Formula, Symmetry, Case, Functional, Remark, Energy difference ΔE with respect to the Cmmm phase [meV per atom]
Ta2O5, Cmmm, initial space group P2/m, revTPSS, doubtful: it includes the strain energy of another functional's geometry, -0.02